formula & symmetry & theory & result \\
\hline
Sc$_2$Ni$_2$Zn & Immm, orthorhombic & SevenNet-0 (machine-learned potential) & unit cell volume (10 atoms) 160.8 Å³; volume per atom 16.08 Å³ \\
cotunnite-type calcium hydride & Pnma, orthorhombic & DFT-PBE & unit cell volume 142.6 Å³; number of atoms in the cell 12 \\
Ba3Sr3SnPb2Ge3 & C2 & HSE12s+SOC & unit cell volume 837.8 Å³; number of formula units Z 2 \\
Pt$_5$AlGa & P4/mmm, tetragonal & DFT (LDA) & unit cell volume 105.7 Å³; number of formula units Z 1 \\